DFT results

tetragonal LaCr4N4 (space group I4/m)
functional: r2SCAN + SOC
magnetic anisotropy constant K: 0.89 MJ/m³
magneto-crystalline anisotropy energy E_MCA: 0.14 meV per magnetic atom

RhPd3Pt4 (space group I4/mmm)
functional: r2SCAN + SOC
magnetic anisotropy constant K: 6.38 MJ/m³
magneto-crystalline anisotropy energy E_MCA: 2.4 meV per magnetic atom
anisotropy field Ba: 42 T
hardness parameter κ: 7.47
theoretical maximum energy product: 29 kJ/m³
net spin magnetization: 0.38 T

monoclinic CrNb2O6 (space group C2/m)
functional: r2SCAN + SOC
magnetic anisotropy constant K: 0.24 MJ/m³
magneto-crystalline anisotropy energy E_MCA: 0.17 meV per magnetic atom

orthorhombic Na2MnBr2Cl2 (space group Cmmm)
functional: r2SCAN + SOC
magnetic anisotropy constant K: 0.12 MJ/m³
magneto-crystalline anisotropy energy E_MCA: 0.13 meV per magnetic atom

orthorhombic VCo2Pt6 (space group Fmmm)
functional: r2SCAN + SOC
magnetic anisotropy constant K: 3.19 MJ/m³
magneto-crystalline anisotropy energy E_MCA: 0.85 meV per magnetic atom
anisotropy field Ba: 22 T
hardness parameter κ: 5.49
theoretical maximum energy product: 26 kJ/m³
net spin magnetization: 0.36 T

tetragonal CrMn5Co2 (space group I4/mmm)
functional: r2SCAN + SOC
magnetic anisotropy constant K: 0.74 MJ/m³
magneto-crystalline anisotropy energy E_MCA: 0.059 meV per magnetic atom
anisotropy field Ba: 1.8 T
hardness parameter κ: 0.92
theoretical maximum energy product: 219 kJ/m³
net spin magnetization: 1.05 T

orthorhombic BaCuCrSe3 (space group Cmcm)
functional: r2SCAN + SOC
magnetic anisotropy constant K: 0.10 MJ/m³
hardness parameter κ: 1.39
theoretical maximum energy product: 13 kJ/m³
net spin magnetization: 0.26 T

orthorhombic VMnNiPt (space group Pmmm)
functional: r2SCAN + SOC
magnetic anisotropy constant K: 2.38 MJ/m³
magneto-crystalline anisotropy energy E_MCA: 0.39 meV per magnetic atom
anisotropy field Ba: 15 T
hardness parameter κ: 4.32
theoretical maximum energy product: 32 kJ/m³
net spin magnetization: 0.40 T

trigonal Mn2RhO6 (space group P-31m)
functional: r2SCAN + SOC
magnetic anisotropy constant K: 0.60 MJ/m³
magneto-crystalline anisotropy energy E_MCA: 0.12 meV per magnetic atom
anisotropy field Ba: 2.5 T
hardness parameter κ: 1.44
theoretical maximum energy product: 72 kJ/m³
net spin magnetization: 0.60 T

Fe2Te (space group P-3m1)
functional: r2SCAN + SOC
magnetic anisotropy constant K: 5.49 MJ/m³
magneto-crystalline anisotropy energy E_MCA: 0.98 meV per magnetic atom
anisotropy field Ba: 12 T
hardness parameter κ: 2.22
theoretical maximum energy product: 278 kJ/m³
net spin magnetization: 1.18 T

trigonal PtCr2Te6 (space group P-31m)
functional: r2SCAN + SOC
magnetic anisotropy constant K: -2.65 MJ/m³
magneto-crystalline anisotropy energy E_MCA: -1.9 meV per magnetic atom

tetragonal Ta2Co2Pd (space group P4/mbm)
functional: r2SCAN + SOC
magnetic anisotropy constant K: -0.23 MJ/m³
magneto-crystalline anisotropy energy E_MCA: -0.052 meV per magnetic atom

tetragonal Sr2TiPd4Sb3 (space group P-4m2)
functional: r2SCAN + SOC
magnetic anisotropy constant K: -0.035 MJ/m³
magneto-crystalline anisotropy energy E_MCA: -0.049 meV per magnetic atom
net spin magnetization: 0.07 T

tetragonal MgRhPd6 (space group P4/mmm)
functional: r2SCAN + SOC
magnetic anisotropy constant K: 0.75 MJ/m³
magneto-crystalline anisotropy energy E_MCA: 0.56 meV per magnetic atom
anisotropy field Ba: 7.0 T
hardness parameter κ: 3.59
theoretical maximum energy product: 15 kJ/m³
net spin magnetization: 0.27 T

rhombohedral vanadium disulfide (VS2) (space group R3m)
functional: r2SCAN + SOC
magnetic anisotropy constant K: -0.40 MJ/m³
magneto-crystalline anisotropy energy E_MCA: -0.13 meV per magnetic atom

orthorhombic Ni3Rh3Pt2 (space group Pmmm)
functional: r2SCAN + SOC
magnetic anisotropy constant K: 4.67 MJ/m³
magneto-crystalline anisotropy energy E_MCA: 0.51 meV per magnetic atom
anisotropy field Ba: 18 T
hardness parameter κ: 3.68
theoretical maximum energy product: 86 kJ/m³
net spin magnetization: 0.66 T

Hf4Fe2Sn5 (space group P2/m)
functional: r2SCAN + SOC
magnetic anisotropy constant K: 0.74 MJ/m³
magneto-crystalline anisotropy energy E_MCA: 0.52 meV per magnetic atom

cubanite (CuFe2S3) (space group Pnma)
functional: r2SCAN + SOC
magnetic anisotropy constant K: 0.45 MJ/m³
magneto-crystalline anisotropy energy E_MCA: 0.15 meV per magnetic atom

tetragonal Fe2Rh3 (space group I4/mmm)
functional: r2SCAN + SOC
magnetic anisotropy constant K: -0.60 MJ/m³
magneto-crystalline anisotropy energy E_MCA: -0.13 meV per magnetic atom
net spin magnetization: 1.70 T

rhombohedral Rb2ScV3F12 (space group R-3m)
functional: r2SCAN + SOC
magnetic anisotropy constant K: -0.23 MJ/m³
magneto-crystalline anisotropy energy E_MCA: -0.14 meV per magnetic atom
net spin magnetization: 0.32 T

tetragonal NiRhPt2 (space group P4/mmm)
functional: r2SCAN + SOC
magnetic anisotropy constant K: 3.26 MJ/m³
anisotropy field Ba: 22 T
hardness parameter κ: 5.53
theoretical maximum energy product: 27 kJ/m³
net spin magnetization: 0.37 T

tetragonal Ir2VGa (space group P4/mmm)
functional: r2SCAN + SOC
magnetic anisotropy constant K: 0.45 MJ/m³
magneto-crystalline anisotropy energy E_MCA: 0.15 meV per magnetic atom

CaFeGaO4 (space group Cmcm)
functional: r2SCAN + SOC
magnetic anisotropy constant K: 0.076 MJ/m³
magneto-crystalline anisotropy energy E_MCA: 0.043 meV per magnetic atom

orthorhombic V12MnGe3 (space group Pmmm)
functional: r2SCAN + SOC
magnetic anisotropy constant K: 0.0002 MJ/m³
net spin magnetization: 0.06 T